First-principles data

Ce2Ru2Al (space group Cmce) by r2SCAN meta-GGA => total spin moment per formula unit 0.43 μB
Cl6In2Np (space group P4_2/mnm) by r2SCAN+rVV10 => net magnetic moment 0.00 μB/formula unit
AgCoY4 (space group C2/c) by r2SCAN meta-GGA => net magnetic moment 0.00 μB/formula unit
Ge3MnS2Se2 (space group Imm2) by DFT (PBE) (remark: another spin order may be lower) => magnetic moment 4.99 μB per formula unit
CoO6RbTe (space group P312) by r2SCAN+U => net moment 2.00 μB/formula unit
Ca4Fe3O24Si8Zn (space group P2) by r2SCAN meta-GGA => magnetic moment per formula unit 0.00 μB
Ba12Hf6O36TiZr5 (space group P-3m1) by r2SCAN meta-GGA => magnetic moment 0.00 μB/formula unit
pyrite-type MnTe2 by rev-vdW-DF2 (remark: other calculations of this phase find no net moment) => total magnetic moment 1.08 μB/formula unit
Mn2Co4GeSb (space group R-3m) by DFT-LDA (remark: another spin order may be lower) => net magnetisation per formula unit 10.59 μB
As4MnNi15 (space group P4/mmm) by r2SCAN meta-GGA => net moment per formula unit 10.83 μB
C10H14CuN2O6Se (space group P-1) by r2SCAN+rVV10 => total magnetic moment 0.00 μB per formula unit
F6KLiSi (space group Cmc2_1) by r2SCAN meta-GGA => total spin moment 0.00 μB/formula unit
O4Pd3Pr (space group Pm-3n) by r2SCAN meta-GGA (remark: 4f moments left out) => magnetic moment 0.00 μB/formula unit
CoF16Mg4NiZn2 (space group P-1) by TPSS (remark: another spin order may be lower) => magnetic moment 5.00 μB per formula unit
AgBS4Ti (space group Cmcm) by r2SCAN meta-GGA => net magnetic moment 0.00 μB/formula unit
Fe3Ge2Pb (space group P6/mmm) by WC (remark: another spin order may be lower) => total magnetic moment per formula unit 3.5 μB
FeNO4 (space group C2) by PBEsol+SOC => magnetic moment 0.00 μB per formula unit
Ca3Nb2O8 (space group R-3m) by r2SCAN meta-GGA => total magnetic moment per formula unit 0.00 μB
AgLaO2 (space group R-3m) by r2SCAN meta-GGA => magnetic moment 0.00 μB/formula unit
Fe2O3 (space group Imma) by r2SCAN+U => total spin moment per formula unit 2.5 μB
rock-salt NaF (space group Fm-3m) by r2SCAN meta-GGA => magnetic moment 0.00 μB/formula unit
Bi3SbTe2 (space group C2/c) by r2SCAN+rVV10 => total magnetic moment 0.00 μB/formula unit
CrVO4-type O4PTl by r2SCAN+rVV10 => total spin moment 0.00 μB/formula unit
CeO4Tm2 (space group C2/m) by r2SCAN+U (remark: 4f moments left out) => net moment 0.00 μB/formula unit